r2SCAN+SOC run on Li4S4Zr in No. 12 finished: spin splitting of the valence band = 0.00 meV, linear spin-splitting coefficient for holes = 0.00 eV Å, CB spin splitting = 0.00 meV, conduction band spin splitting parameter αc = 0.00 eV Å
rVV10 run on Mg2Al2Te4Se in P-3m1 finished: min. optical phonon freq. at Γ (imag. as negative) = 27.60 cm^-1
MN12-SX run on Al6Si5 in R-3c finished: calculated minimum direct band gap = 1.389 eV, direction-averaged hole mass mh (harmonic mean) = 0.388 m_0
DFT-PBEsol run on MoNbTe4, freestanding sheet finished: E_vac − EF = 4.8 eV
DFT-r2SCAN run on AgHfIn2 in No. 123 finished: density of electronic states at εF = 0.32 per eV per atom
r2SCAN with HSE06 band edges run on AgAuO2 in P21/c, Cl on O's site, in equilibrium with the phases into which the crystal would decompose (remark: further charges may be stable) finished: formation energy (EF = Eg/2) = 1.85 eV
DFT-HSE06 run on amorphous O66.67Hf16.67Si16.67, Lu_{Hf}, average over sites (remark: this method missed its lab check; a learned potential made the glass; only 1 of 6 sites gave a value) finished: vertical (Franck–Condon) -1 → 0 transition level above the VBM = 0.16 eV, vertical charge transition level below the CBM, charge -1 to 0 = 5.72 eV
r2SCAN+SOC run on ScSe2 in No. 12, valence-band holes (remark: The undoped crystal's own electrons and holes change the coefficient by 10 μV/K or more up to 10¹⁹ per cm³ at 600 K and up to 10¹⁹ at 900 K, and the second set's often at heavier doping and lower temperature too. Those values hang on the gap, and on giving electrons and holes the same relaxation time. r2SCAN usually makes a gap too narrow. HSE06 gives these bands a gap of 0.87 eV) finished: S (600 K, doping 1e+18 cm⁻³) = 179 μV K⁻¹, S (600 K, doping 1e+19 cm⁻³) = 329 μV K⁻¹, S (600 K, doping 1e+20 cm⁻³) = 168 μV K⁻¹, S (600 K, doping 1e+21 cm⁻³) = 77 μV K⁻¹